{"formula": "I4/mcm CoSn2(110) on Fd-3m ZrMo2(111)", "xc": "r2SCAN+rVV10", "work of separation per unit area [J/m²]": 4.24, "shortest interatomic distance across the interface [angstrom]": 2.56, "work function of the film minus that of the substrate [eV]": -0.245}
{"formula": "rhombohedral Pd2RhY4", "sg": "No. 166", "xc": "r2SCAN", "bulk resistivity times mean free path along the axis where the product is largest [×10⁻¹⁶ Ω m²]": 19.6}
{"formula": "tetragonal Zn4Au3MgLa2", "sg": "No. 115", "xc": "r2SCAN", "remark": "metallic, and in good metals electrons carry most of the heat", "B/G": 3.99, "longitudinal sound velocity [km s⁻¹]": 3.47, "sound velocity vT (shear mode) [km s⁻¹]": 1.50, "Debye-averaged speed of sound [km s⁻¹]": 1.70, "T_Debye [K]": 183, "minimum lattice thermal conductivity κ_min [W m⁻¹ K⁻¹]": 0.47}
{"formula": "Li4SrBi2", "sg": "R-3m", "xc": "r2SCAN", "in-plane (ab) hole effective mass [mₑ]": 0.28, "m*h,∥c [mₑ]": 1.3}
{"formula": "tetragonal Pd2UGe2", "sg": "No. 139", "xc": "r2SCAN", "calculated fundamental gap including spin–orbit effects [eV]": 0.00}
{"formula": "Y4MgRu2Ag", "sg": "R-3m", "xc": "r2SCAN", "lightness in the CIE L*a*b* color space": 75, "a* (CIELAB colour)": -4, "color parameter b*": 3, "C*": 5}
{"formula": "amorphous O60Al40", "case": "carbon in an interstitial position (C_i), site-to-site average", "xc": "r2SCAN", "remark": "the same calculation in HSE06 failed its lab check; a learned potential made the glass", "triple donor level (3+/2+) above Ev [eV]": -0.36, "double donor level (2+/+) above Ev [eV]": 2.62, "donor level (+/0) above Ev [eV]": 2.15, "acceptor level (0/−) above Ev [eV]": 2.98, "double acceptor level (−/2−) above Ev [eV]": 3.44, "triple acceptor level (2−/3−) above Ev [eV]": 3.48}
{"formula": "Hf2TaNbC4", "sg": "Cmmm", "xc": "r2SCAN", "lattice parameter a [angstrom]": 6.446, "unit cell dimension b [angstrom]": 9.080, "c lattice constant [angstrom]": 3.217, "calculated density [g/cc]": 11.97, "⟨dNN⟩ [angstrom]": 2.265}
{"formula": "chalcopyrite cadmium germanium phosphide", "sg": "No. 122", "xc": "OFR2", "calculated energy gap [eV]": 0.96, "experiment": "band gap 1.8 eV (0 K)"}
{"formula": "tetragonal HgCu2O4", "sg": "No. 88", "case": "temp. 300 K", "xc": "r2SCAN", "grain-interior phonon thermal conductivity parallel to a at 100 nm grain size [W m⁻¹ K⁻¹]": 3.2, "κL ∥ b (within one 100 nm grain) [W m⁻¹ K⁻¹]": 3.2, "grain-interior phonon thermal conductivity parallel to c at 100 nm grain size [W m⁻¹ K⁻¹]": 4.5}
{"formula": "rhombohedral WBO3", "sg": "No. 167", "case": "double counting: following, kelvin: 600", "xc": "r2SCAN+DMFT at 600 K, paramagnetic", "maximum persistent local magnetic moment along one axis in the paramagnetic state (DMFT) [Bohr magnetons]": 2.83, "largest instantaneous local magnetic moment along one axis from DMFT [Bohr magnetons]": 2.96}
{"formula": "cubic InPdNiTi", "sg": "No. 216", "xc": "r2SCAN", "remark": "metallic, and in good metals electrons carry most of the heat", "B/G": 4.51, "longitudinal sound velocity [km s⁻¹]": 4.81, "sound velocity vT (shear mode) [km s⁻¹]": 1.99, "Debye-averaged speed of sound [km s⁻¹]": 2.25, "T_Debye [K]": 270, "minimum lattice thermal conductivity κ_min [W m⁻¹ K⁻¹]": 0.79}